crystal & space group & case & theory & longitudinal wave speed cL in a polycrystal [km s⁻¹] & transverse sound velocity vt of the polycrystalline aggregate [km s⁻¹] & ΘD (elastic) [K] \\
\hline
LiYC & F-43m & - & PET-OMAD-S+D3(BJ) (machine-learned potential) & 5.478 & 2.457 & 338.9 \\
Ca2ZnGe & Fm-3m, no. 225 & lattice fixed to that of Ca2ZnSn & r²SCAN & 4.258 & 2.756 & 301.6 \\
A15 V3Pd & Pm-3n, no. 223 & - & PET-OMat-S (machine-learned potential) & 5.995 & 3.025 & 420.5 \\